Calculated properties

Crystal, Symmetry, Theory, Remark, Magnetic moment per atom [Bohr magnetons per atom]
monoclinic Mn2Al3Si3O11(OH)3, "P2_1/m, monoclinic", vdW-DF-cx, in its own antiferromagnetic order, 0.00
triclinic BaGa2GeS6, "P1, triclinic", HSE, -, 0.00
monoclinic BeZn3Al4Sb4Te4, "Pm, monoclinic", r²SCAN+rVV10, -, 0.00
monoclinic PuMoF6 (plutonium molybdenum fluoride), "C2/m, monoclinic", r²SCAN+U, -, 1.00
Sr2PuCl8, C2/m, r²SCAN+rVV10, -, 0.36
orthorhombic SrVS3 (strontium vanadium sulfide), "Cmc2_1, orthorhombic", r²SCAN, -, 0.16
tetragonal NaCuAl2Te4 (sodium copper aluminum telluride), "I-42m, tetragonal", r²SCAN+rVV10, -, 0.00
rhombohedral Sb2S3, "R-3m, rhombohedral", r²SCAN+rVV10, -, 0.00
tetragonal Zn4Sb3Te, "I-42m, tetragonal", r²SCAN+rVV10, -, 0.00
monoclinic RhH2Cl6, "C2/c, monoclinic", r²SCAN+rVV10, -, 0.00
orthorhombic perovskite ScCrO3, -, r²SCAN, -, 0.00
tetragonal TmAgTe2, -, GGA-PBEsol, -, 0.42